We ran Meep, on r²SCAN+rVV10 on orthorhombic Sr₂Pd₃Bi₅ [Cmc2₁] and found that its polarization extinction ratio (PER) of the wire grid at 193 nm is 13.4 dB and its pass-axis transmittance of the wire grid at 193 nm is 27 %.